Computed values

formula  space group  theory  result
cubic Sr2MgTcO6  No. 225  HSE  calculated smallest direct band-gap energy E_g,dir 1.39 eV
trigonal In3SBr7  No. 156  HSE  calculated smallest direct band-gap energy E_g,dir 3.32 eV; calculated band gap with SOC 3.18 eV; calculated direct band gap with SOC 3.19 eV